r²SCAN gives BaCa2Ag2In2 (space group R-3m) a ħω_p of 3.37 eV, a root-mean-square Fermi velocity of 3.68 ×10⁵ m/s, a ρ·λ of 21.4 ×10⁻¹⁶ Ω m², a minimum plasma frequency of 0.97 eV, an ω$_{p}$,max of 4.07 eV and an electrical resistivity times electron mean free path (ρ·λ) for transport along the best axis of 15.4 ×10⁻¹⁶ Ω m².